Task: estimate the r²SCAN with HSE06 band edges result for a vanadium self-interstitial in tetragonal scheelite bismuth vanadate (remark: further charges may be stable).
Answer: (+3/+5) transition level above the valence band 1.40 eV, (+3/+5) transition level below the conduction band 1.89 eV, (+2/+3) triple donor level above the valence band 2.12 eV, (+2/+3) triple donor level below the conduction band 1.17 eV, (+1/+2) double donor level above the valence band 2.43 eV and (+1/+2) double donor level below the conduction band 0.86 eV

Task: estimate the DD-RSH-CAM result for Li on the Mg site (Li(Mg)) in schafarzikite-type MgO4Sb2 (remark: further charges may be stable).
Answer: acceptor ionization energy (−1/0) 1.08 eV and (−1/0) acceptor level below the conduction band 3.18 eV

Task: estimate the DD-RSH-CAM result for an Ag-site vacancy (V(Ag)) in AgBHg2S4 (space group Pmn2_1, no. 31) (remark: further charges may be stable).
Answer: (+1/+3) transition level above the valence band 0.44 eV, (+1/+3) transition level below the conduction band 1.44 eV, (−1/+1) transition level above the valence band 0.51 eV and (−1/+1) transition level below the conduction band 1.37 eV

Q: What does r²SCAN with HSE06 band edges give for a Bi self-interstitial (Bi(i)) in Bi2MgO4 (space group C2/m, no. 12)?
A: The (−1/+3) transition level above the valence band is 2.51 eV and the (−1/+3) transition level below the conduction band is 0.72 eV.

Q: What does r²SCAN give for Nb on the Ti site complexed with Mg on the Ti site (Nb(Ti)–Mg(Ti)) in rutile (titanium dioxide) (remark: sensitive to the host's soft mode; the host may rearrange around Mg_Ti–Nb_Ti(+1))?
A: The (−1/+1) transition level above the valence band is -0.39 eV.

Task: estimate the r²SCAN with HSE06 band edges result for a Mo-site vacancy (V(Mo)) in monoclinic double perovskite CaMoO6Sr2.
Answer: acceptor ionization energy (−1/0) 2.18 eV, (−1/0) acceptor level below the conduction band 1.60 eV, (−2/−1) double acceptor level above the valence band 2.22 eV, (−2/−1) double acceptor level below the conduction band 1.56 eV, (−4/−2) transition level above the valence band 3.10 eV and (−4/−2) transition level below the conduction band 0.69 eV

Task: estimate the r²SCAN+rVV10 with HSE06 band edges result for Te on the Zn site (Te(Zn)) in MgTe3Zn2 (space group Cc, no. 9) (Wyckoff site 4a, x = 0.0, y = 0.25, z = 0.5).
Answer: (−2/−1) double acceptor level above the valence band 1.79 eV and (−2/−1) double acceptor level below the conduction band 0.80 eV

Q: What does DD-RSH-CAM give for N on the Zn site (N(Zn)) in zinc cyanamide (space group I-42d, no. 122)?
A: The acceptor ionization energy (−1/0) is 2.13 eV and the (−1/0) acceptor level below the conduction band is 4.18 eV.

Task: estimate the DD-RSH-CAM result for Al on Zr's site in Hf3ZrS8 (space group R-3m).
Answer: (−1/+1) transition level above the valence band 0.49 eV and (−1/+1) transition level below the conduction band 1.45 eV

Q: What does PBE0 give for Zr on the Sc site complexed with N on the O site (Zr(Sc)–N(O)) in bixbyite scandium oxide (remark: N_O–Zr_Sc(+5) has rearranged away from the named sites; N_O–Zr_Sc(+5) may not be converged)?
A: The (+3/+5) transition level above the valence band is 1.41 eV.

Q: What does HSE06 give for Mg on the Ga site (Mg(Ga)) in a-O60Ga40 (mean of the individual site values) (remark: this method failed its lab check; a learned potential made the glass)?
A: The acceptor ionization energy (−1/0) is 1.04 eV and the (−1/0) acceptor level below the conduction band is 2.71 eV.

Q: What does DD-RSH-CAM give for interstitial H in Ca3SiO (space group Imma)?
A: The (0/+1) donor level above the valence band is 0.50 eV and the donor ionization energy (0/+1) is 0.00 eV.

Q: What does HSE06 give for a Zn self-interstitial (Zn(i)) in H4Rb2Zn (space group Pnma, no. 62)?
A: The (+1/+2) double donor level above the valence band is 2.40 eV, the (+1/+2) double donor level below the conduction band is 2.79 eV, the (0/+1) donor level above the valence band is 2.48 eV, the donor ionization energy (0/+1) is 2.71 eV, the acceptor ionization energy (−1/0) is 4.68 eV and the (−1/0) acceptor level below the conduction band is 0.51 eV.

Q: What does r²SCAN give for a single vacancy complexed with substitutional Ga (V(Si)–Ga(Si)) in silicon?
A: The (0/+1) donor level above the valence band is 0.11 eV and the acceptor ionization energy (−1/0) is 0.44 eV.

Task: estimate the r²SCAN result for Si on the N site complexed with O on the N site (Si(N)–O(N)) in beta-silicon nitride (remark: some electrons of O_N–Si_N(-4) may be the host's own; O_N–Si_N(-4) may not be converged).
Answer: (−4/−2) transition level above the valence band 4.66 eV

Task: estimate the HSE06 result for Al on the Mg site (Al(Mg)) in BaMgTe2 (space group Pnma, no. 62).
Answer: (−1/+1) transition level above the valence band 1.74 eV and (−1/+1) transition level below the conduction band 0.21 eV

Task: estimate the r²SCAN+rVV10 with HSE06 band edges result for K on the Ba site (K(Ba)) in BaTe4Y2 (space group Pnma, no. 62).
Answer: acceptor ionization energy (−1/0) 0.03 eV and (−1/0) acceptor level below the conduction band 1.38 eV

Task: estimate the r²SCAN with HSE06 band edges result for a Pb-site vacancy (V(Pb)) in B5NaO9Pb (space group P2_1/c, no. 14).
Answer: (−2/−1) double acceptor level above the valence band 2.86 eV and (−2/−1) double acceptor level below the conduction band 3.09 eV

Q: What does r²SCAN with HSE06 band edges give for Sn on the Cu site (Sn(Cu)) in Cu6Se8SnW (space group F-43m, no. 216) (remark: further charges may be stable)?
A: The (0/+1) donor level above the valence band is 1.03 eV and the donor ionization energy (0/+1) is 0.02 eV.

Q: What does r²SCAN+rVV10 with HSE06 band edges give for Br on the Se site (Br(Se)) in antifluorite sodium selenide (space group Fm-3m, no. 225)?
A: The (0/+1) donor level above the valence band is 2.96 eV and the donor ionization energy (0/+1) is 0.09 eV.

Q: What does HSE06 give for an Al-site vacancy complexed with Sc on the Al site (V(Al)–Sc(Al)) in aluminum nitride (remark: Sc_Al–v_Al can rearrange into a lower defect)?
A: The (−3/−2) triple acceptor level above the valence band is 2.77 eV and the (−3/−2) triple acceptor level below the conduction band is 2.83 eV.

Q: What does HSE06 give for interstitial H (H(i)) in AsP3Sn2Zn2 (space group C2, no. 5)?
A: The (−1/+1) transition level above the valence band is 1.15 eV and the (−1/+1) transition level below the conduction band is 0.24 eV.

Task: estimate the HSE06 result for an O self-interstitial (O(i)) in lithium hafnate (space group C2/c, no. 15).
Answer: (0/+1) donor level above the valence band 0.44 eV, donor ionization energy (0/+1) 5.58 eV, acceptor ionization energy (−1/0) 3.19 eV, (−1/0) acceptor level below the conduction band 2.83 eV, (−2/−1) double acceptor level above the valence band 3.37 eV and (−2/−1) double acceptor level below the conduction band 2.65 eV

Task: estimate the r²SCAN result for S on N's site next to a vacancy of N in wurtzite GaN (space group P63mc) (remark: S_N–v_N(+4) may not be converged; at or just beyond a band edge in HSE06).
Answer: (+2/+4) transition level above the valence band -0.63 eV